Pu2ClF6 [Immm] by r2SCAN+U -> bare intraband plasma frequency ħω_p 0.42 eV, lowest unscreened intraband plasma energy over electric-field directions 0.08 eV, lowest plasmon energy ħω_pl 0.83 eV, width of the transparency window above the plasmon 1.42 eV, total solar absorptance of an opaque surface 89 %, luminous transmittance T_lum for a 10 nm thin film 94 %
SnMn7N2 [P4/mmm] by r2SCAN -> bare intraband plasma frequency ħω_p 3.39 eV, lowest plasmon energy ħω_pl 14.66 eV, total solar absorptance of an opaque surface 49 %, luminous transmittance T_lum for a 10 nm thin film 31 %, bandwidth of hyperbolic dispersion 0.00 eV, average interband ε₂ between 800 and 2500 nm 26
SrMg2Ag2 [I4/mmm] by r2SCAN -> bare intraband plasma frequency ħω_p 5.51 eV, lowest unscreened intraband plasma energy over electric-field directions 5.04 eV, lowest plasmon energy ħω_pl 8.33 eV, Q_LSP (−ε′/ε″) at 633 nm 3.1, total solar absorptance of an opaque surface 16 %, luminous transmittance T_lum for a 10 nm thin film 49 %
HfAuZn [P-62m] by r2SCAN -> bare intraband plasma frequency ħω_p 2.93 eV, lowest unscreened intraband plasma energy over electric-field directions 0.56 eV, lowest plasmon energy ħω_pl 13.17 eV, total solar absorptance of an opaque surface 45 %, luminous transmittance T_lum for a 10 nm thin film 18 %, bandwidth of hyperbolic dispersion 0.28 eV
Cu2Mo3Se4 [P-1] by r2SCAN -> bare intraband plasma frequency ħω_p 0.98 eV, lowest unscreened intraband plasma energy over electric-field directions 0.64 eV, total solar absorptance of an opaque surface 62 %, luminous transmittance T_lum for a 10 nm thin film 30 %, average interband ε₂ between 800 and 2500 nm 5.7
Sn4In4Mg [I4/mmm] by r2SCAN -> bare intraband plasma frequency ħω_p 7.32 eV, lowest unscreened intraband plasma energy over electric-field directions 6.98 eV, lowest plasmon energy ħω_pl 12.12 eV, Q_LSP (−ε′/ε″) at 633 nm 1.6, total solar absorptance of an opaque surface 13 %, luminous transmittance T_lum for a 10 nm thin film 12 %
Ni3La2Si6 [Cmmm] by r2SCAN -> bare intraband plasma frequency ħω_p 3.87 eV, lowest unscreened intraband plasma energy over electric-field directions 2.00 eV, lowest plasmon energy ħω_pl 15.91 eV, total solar absorptance of an opaque surface 47 %, luminous transmittance T_lum for a 10 nm thin film 27 %, bandwidth of hyperbolic dispersion 0.00 eV
AlGa5Ti6 [C2/m] by r2SCAN -> bare intraband plasma frequency ħω_p 4.55 eV, lowest unscreened intraband plasma energy over electric-field directions 4.00 eV, lowest plasmon energy ħω_pl 15.95 eV, total solar absorptance of an opaque surface 46 %, luminous transmittance T_lum for a 10 nm thin film 27 %, bandwidth of hyperbolic dispersion 0.00 eV